{"compound": "ordered ZnHf0.5Zr0.5O3", "space_group": "Fm-3m, cubic", "method": "SevenNet-l3i5 (machine-learned potential)", "unit cell volume [Å³]": 554.6, "number of atoms in the cell": 40, "volume per atom [Å³]": 13.86}
{"compound": "Sr3As8Te3", "space_group": "C2/m", "method": "r2SCAN+rVV10", "conventional cell volume (Z = 10) [Å³]": 3975}
{"compound": "TaWCSe2", "space_group": "P3m1, trigonal", "method": "r2SCAN+D3(BJ)", "volume of the conventional unit cell (Z = 1) [Å³]": 83.50}
{"compound": "PbSnSSe", "space_group": "R3m, rhombohedral", "method": "DFT-PBEsol", "volume of the conventional unit cell (hexagonal axes, 12 atoms) [Å³]": 311.9, "volume per atom [Å³]": 25.99}
{"compound": "CoSi2", "space_group": "Cmce, orthorhombic", "method": "r2SCAN+SOC", "cell volume [Å³]": 293.3, "number of formula units Z": 8}
{"compound": "UMn2P2", "space_group": "I4/mmm, tetragonal", "method": "DFT-PBE", "cell volume V (Z = 2) [Å³]": 139.5, "volume per atom [Å³]": 13.95}
{"compound": "LiSn2Se3", "space_group": "P-3m1, trigonal", "method": "r2SCAN+rVV10", "unit cell volume [Å³]": 141.6, "number of formula units Z": 1}
{"compound": "NiAlF5", "space_group": "C2/m, monoclinic", "method": "PBEsol+U", "volume of the conventional unit cell (14 atoms) [Å³]": 160.6, "volume per atom [Å³]": 11.47}
{"compound": "In4AlPSb4", "space_group": "R3m, rhombohedral", "method": "PET-MAD-S 1.6 (machine-learned potential)", "unit cell volume (hexagonal axes) [Å³]": 956.0, "number of formula units Z": 3}
{"compound": "Ru3TiAl2", "space_group": "P-3m1, trigonal", "method": "DFT-PBEsol", "volume of the unit cell (6 atoms) [Å³]": 80.96}
{"compound": "PbSbTeSeI", "space_group": "P321", "method": "r2SCAN+rVV10", "cell volume (Z = 14) [Å³]": 2428}
{"compound": "In2Ga3P5", "space_group": "R3m", "method": "MACE-MPA-0 (machine-learned potential)", "unit-cell volume (hexagonal axes) [Å³]": 696.6, "number of formula units Z": 3}